Calculated properties

Compound  Symmetry  Theory  Result  expt.
rhombohedral GeAs  R3m  r2SCAN+rVV10  energy above hull 20 meV/atom; cohesive energy 3.60 eV/atom; states at Fermi level 0.02 per eV per atom; unenhanced Sommerfeld coefficient 0.10 mJ/(mol K²); density 5.08 g/cm³  GeAs (tetragonal high-pressure phase (distorted NaCl), quenched, I4mm): density 6.1 g/cm³ (X-ray density)
hexagonal Y3Al4Si2  P-62m  DFT-r2SCAN  energy above hull 46 meV/atom; cohesive energy 4.60 eV/atom; states at Fermi level 0.39 per eV per atom; unenhanced Sommerfeld coefficient 8.28 mJ/(mol K²); density 4.01 g/cm³  -
tetragonal ordered YCu2In0.5Ga1.5  P-4m2  DFT-r2SCAN  energy above hull 24 meV/atom; cohesive energy 3.92 eV/atom; states at Fermi level 0.42 per eV per atom; unenhanced Sommerfeld coefficient 4.95 mJ/(mol K²); density 7.14 g/cm³  -
Ca2Ir2In3Ga  Cm  DFT-r2SCAN  energy above hull 28 meV/atom; cohesive energy 4.13 eV/atom; states at Fermi level 0.50 per eV per atom; unenhanced Sommerfeld coefficient 9.36 mJ/(mol K²); density 8.46 g/cm³; formation energy with spin-orbit coupling -0.561 eV/atom  -
orthorhombic V5Sn  Cmmm  DFT-r2SCAN  energy above hull 37 meV/atom; cohesive energy 4.50 eV/atom; states at Fermi level 0.92 per eV per atom; unenhanced Sommerfeld coefficient 13.02 mJ/(mol K²); density 7.06 g/cm³; formation energy with spin-orbit coupling -0.061 eV/atom  -
La8Co3Au2  C2/m  DFT-r2SCAN  energy above hull 114 meV/atom; cohesive energy 4.25 eV/atom; states at Fermi level 0.94 per eV per atom; unenhanced Sommerfeld coefficient 29.0 mJ/(mol K²); density 6.88 g/cm³; formation energy with spin-orbit coupling -0.217 eV/atom  -
YMg5Rh  Cmcm  DFT-r2SCAN  energy above hull 0.0 meV/atom; cohesive energy 2.88 eV/atom; states at Fermi level 0.41 per eV per atom; unenhanced Sommerfeld coefficient 6.79 mJ/(mol K²); density 3.42 g/cm³  -
triclinic Pd4Cu2Ga  P1  DFT-r2SCAN  energy above hull 73 meV/atom; cohesive energy 4.16 eV/atom; states at Fermi level 0.37 per eV per atom; unenhanced Sommerfeld coefficient 6.16 mJ/(mol K²); density 10.64 g/cm³  -
tetragonal V2Sb  I4/mmm  DFT-r2SCAN  energy above hull 0.0 meV/atom; cohesive energy 4.24 eV/atom; states at Fermi level 0.38 per eV per atom; unenhanced Sommerfeld coefficient 2.70 mJ/(mol K²); density 6.79 g/cm³; formation energy with spin-orbit coupling -0.276 eV/atom  -
Mg5InBi4  C2/m  r2SCAN+rVV10  energy above hull 69 meV/atom; cohesive energy 2.39 eV/atom; states at Fermi level 0.15 per eV per atom; unenhanced Sommerfeld coefficient 3.5 mJ/(mol K²); density 6.07 g/cm³; formation energy with spin-orbit coupling -0.176 eV/atom  -
orthorhombic YIrH3  Cmcm  DFT-r2SCAN  energy above hull 0.0 meV/atom; cohesive energy 4.37 eV/atom; states at Fermi level 0.08 per eV per atom; unenhanced Sommerfeld coefficient 0.95 mJ/(mol K²); density 9.33 g/cm³; formation energy with spin-orbit coupling -0.714 eV/atom  -
orthorhombic Zr2CuAs  Amm2  DFT-r2SCAN  energy above hull 23 meV/atom; cohesive energy 5.34 eV/atom; states at Fermi level 0.55 per eV per atom; unenhanced Sommerfeld coefficient 5.20 mJ/(mol K²); density 7.38 g/cm³  -